Computed values

monolayer ZrSe₂/Ta₂Se interface; r2SCAN+rVV10; W_ad (unrelaxed) 0.417 J m⁻²; interlayer distance 3.08 angstrom; WF of the contact 3.79 eV; vacuum level shift on adding the 2D layer 1.33 eV
monolayer GeSe/Mo (111) interface; r2SCAN+rVV10 (remark: the sheet didn't stay whole); W_ad (unrelaxed) 4.247 J m⁻²; WF of the contact 4.103 eV; vacuum level shift on adding the 2D layer 0.515 eV
monolayer HfS₂/IrTe₂ interface; r2SCAN+rVV10; W_ad (unrelaxed) 0.275 J m⁻²; interlayer distance 3.34 angstrom; WF of the contact 5.13 eV
monolayer WSi₂N₄/NiSi₂ (110) interface; r2SCAN+rVV10; W_ad (unrelaxed) 0.339 J m⁻²; interlayer distance 3.47 angstrom; WF of the contact 4.80 eV; vacuum level shift on adding the 2D layer -0.382 eV
monolayer SnS/HfTe₂ interface; r2SCAN+rVV10; W_ad (unrelaxed) 0.301 J m⁻²; interlayer distance 3.371 angstrom; WF of the contact 4.875 eV; vacuum level shift on adding the 2D layer -0.112 eV
monolayer ZrNCl/Ti₃C₂Cl₂ interface; r2SCAN+rVV10; W_ad (unrelaxed) 0.234 J m⁻²; interlayer distance 3.271 angstrom; WF of the contact 4.541 eV; vacuum level shift on adding the 2D layer 0.254 eV
monolayer SnSe on Tl(10-10); r2SCAN+rVV10; W_ad (unrelaxed) 0.489 J m⁻²; interlayer distance 2.921 angstrom; WF of the contact 3.651 eV; vacuum level shift on adding the 2D layer 0.212 eV
monolayer phosphorene/NbSe₂ interface; r2SCAN+rVV10; W_ad (unrelaxed) 0.324 J m⁻²; interlayer distance 3.38 angstrom; WF of the contact 5.76 eV; vacuum level shift on adding the 2D layer -0.499 eV
monolayer Sb₂Te₃/Ru (101̄1) interface; r2SCAN+rVV10 (remark: the sheet didn't stay whole); W_ad (unrelaxed) 3.847 J m⁻²; interlayer distance 1.938 angstrom; WF of the contact 5.071 eV; vacuum level shift on adding the 2D layer -0.449 eV
monolayer PtS₂/Tl (101̄0) interface; r2SCAN+rVV10; W_ad (unrelaxed) 0.565 J m⁻²; interlayer distance 2.64 angstrom; WF of the contact 3.66 eV; vacuum level shift on adding the 2D layer 1.29 eV
monolayer GaSe on Nb(110); r2SCAN+rVV10 (remark: the sheet didn't stay whole); W_ad (unrelaxed) 3.436 J m⁻²; interlayer distance 2.188 angstrom; WF of the contact 4.710 eV; vacuum level shift on adding the 2D layer 0.014 eV
monolayer SnSe/1T-TaS₂ interface; r2SCAN+rVV10; W_ad (unrelaxed) 0.354 J m⁻²; interlayer distance 3.16 angstrom; WF of the contact 5.19 eV
monolayer PbI₂/Ti₂CCl₂ interface; r2SCAN+rVV10; W_ad (unrelaxed) 0.175 J m⁻²; interlayer distance 3.535 angstrom; WF of the contact 4.879 eV; vacuum level shift on adding the 2D layer 0.026 eV
monolayer GaS/VTe₂ interface; r2SCAN+rVV10; W_ad (unrelaxed) 0.276 J m⁻²; interlayer distance 3.418 angstrom; WF of the contact 4.819 eV; vacuum level shift on adding the 2D layer -0.069 eV
monolayer WSi₂N₄/Bi (0001) interface; r2SCAN+rVV10; W_ad (unrelaxed) 0.248 J m⁻²; interlayer distance 3.544 angstrom; WF of the contact 3.917 eV; vacuum level shift on adding the 2D layer -0.238 eV
monolayer PtTe₂/1T-TaSe₂ interface; r2SCAN+rVV10; W_ad (unrelaxed) 0.329 J m⁻²; interlayer distance 3.338 angstrom; WF of the contact 4.828 eV
monolayer SnSe/Sn (101) interface; r2SCAN+rVV10; W_ad (unrelaxed) 0.492 J m⁻²; interlayer distance 2.93 angstrom; WF of the contact 4.38 eV; vacuum level shift on adding the 2D layer -0.183 eV
monolayer ZrS₂/NbSe₂ interface; r2SCAN+rVV10; W_ad (unrelaxed) 0.258 J m⁻²; interlayer distance 3.31 angstrom; WF of the contact 5.76 eV; vacuum level shift on adding the 2D layer -0.0127 eV
monolayer GeS/Bi (011̄2) interface; r2SCAN+rVV10; W_ad (unrelaxed) 0.402 J m⁻²; interlayer distance 3.172 angstrom; WF of the contact 4.143 eV; vacuum level shift on adding the 2D layer 0.194 eV
monolayer MoS₂/HfTe₂ interface; r2SCAN+rVV10; W_ad (unrelaxed) 0.264 J m⁻²; interlayer distance 3.51 angstrom; WF of the contact 4.89 eV; vacuum level shift on adding the 2D layer 0.0401 eV
monolayer Bi₂Te₃/HfTe₂ interface; r2SCAN+rVV10; W_ad (unrelaxed) 0.246 J m⁻²; interlayer distance 3.60 angstrom; WF of the contact 4.793 eV; vacuum level shift on adding the 2D layer -0.031 eV
monolayer SnSe on Al(111); r2SCAN+rVV10; W_ad (unrelaxed) 0.608 J m⁻²; interlayer distance 2.95 angstrom; WF of the contact 4.12 eV; vacuum level shift on adding the 2D layer -0.0724 eV
monolayer PtTe2 on Co(0001); r2SCAN+rVV10; W_ad (unrelaxed) 1.50 J m⁻²; interlayer distance 2.40 angstrom; WF of the contact 5.24 eV; vacuum level shift on adding the 2D layer -0.565 eV
monolayer SnO/PdTe₂ interface; r2SCAN+rVV10; W_ad (unrelaxed) 0.262 J m⁻²; interlayer distance 3.348 angstrom; WF of the contact 4.813 eV; vacuum level shift on adding the 2D layer -0.488 eV
monolayer WS₂/WSi₂ (110) interface; r2SCAN+rVV10; W_ad (unrelaxed) 0.618 J m⁻²; interlayer distance 2.86 angstrom; WF of the contact 4.34 eV; vacuum level shift on adding the 2D layer 0.0285 eV
monolayer InSe on Au(110); r2SCAN+rVV10; W_ad (unrelaxed) 0.660 J m⁻²; interlayer distance 2.473 angstrom; WF of the contact 5.004 eV; vacuum level shift on adding the 2D layer -0.587 eV
monolayer MoSi₂N₄/Cu (111) interface; r2SCAN+rVV10; W_ad (unrelaxed) 0.429 J m⁻²; interlayer distance 3.18 angstrom; WF of the contact 4.958 eV; vacuum level shift on adding the 2D layer -0.847 eV
monolayer HfS₂/Pt (111) interface; r2SCAN+rVV10 (remark: the sheet didn't stay whole); W_ad (unrelaxed) 1.62 J m⁻²; interlayer distance 2.26 angstrom; WF of the contact 5.85 eV; vacuum level shift on adding the 2D layer -0.385 eV
monolayer MoS₂/Ir (111) interface; r2SCAN+rVV10; W_ad (unrelaxed) 1.486 J m⁻²; interlayer distance 2.28 angstrom; WF of the contact 5.596 eV; vacuum level shift on adding the 2D layer -0.675 eV
monolayer h-BN on Pt(111); r2SCAN+rVV10; W_ad (unrelaxed) 0.496 J m⁻²; interlayer distance 3.27 angstrom; WF of the contact 5.823 eV; vacuum level shift on adding the 2D layer -0.837 eV
monolayer GeSe on Nb2CS2; r2SCAN+rVV10; W_ad (unrelaxed) 0.399 J m⁻²; interlayer distance 3.103 angstrom; WF of the contact 5.798 eV; vacuum level shift on adding the 2D layer -0.663 eV
monolayer ZrS2 on RuAl(110); r2SCAN+rVV10 (remark: the sheet didn't stay whole); W_ad (unrelaxed) 2.162 J m⁻²; interlayer distance 2.051 angstrom; WF of the contact 4.839 eV; vacuum level shift on adding the 2D layer 0.327 eV